DFT results

Compound & Symmetry & System & Functional & Result \\
\hline
(001) GaAl₄N₅ surface & Immm, orthorhombic & 7.2-Å-thick slab & TASK & computed band gap 1.64 eV \\
TiGe & P2₁3, cubic & - & MACE-MPA-0 (machine-learned potential) & lowest optical phonon at the zone centre (negative if imaginary) 65.88 cm⁻¹ \\